Within r²SCAN, CuScSe₂ (No. 12) is found to have a bulk modulus of 62 GPa.
Within r²SCAN, the (101) surface of Sr2Ir4InSb3 (P-4m2) (ending in IrSb over IrSb and IrSb and, on the other side, ending in 2 Sr over IrIn) is found to have a mean surface energy of 1.00 J/m² and a mean tensile surface stress averaged over directions of 1.2 N/m.